{"compound": "BaHg3Fe2Os2O12", "space_group": "Pn-3", "method": "r2SCAN+rVV10", "E(lowest collinear) − E(noncollinear) [meV per magnetic atom]": 0.0, "noncollinear stabilization energy with the crystal structure held fixed [meV per magnetic atom]": 3.0, "energy gain of noncoplanar order over the lowest coplanar or collinear state [meV per magnetic atom]": 0.0, "energy gain of the lowest magnetic state found (collinear or noncollinear) over the trial's own order [meV per magnetic atom]": 0.0, "m_net per magnetic atom (spins free to rotate) [μB]": 0.00, "magnetization allowing for noncollinear spins [T]": 0.00}
{"compound": "Pd13Zn2", "space_group": "P-1", "method": "r2SCAN", "Pd 4d PDOS at E_F (states/eV/Pd atom)": 1.24, "Zn 3d PDOS at E_F (states/eV/Zn atom)": 0.010}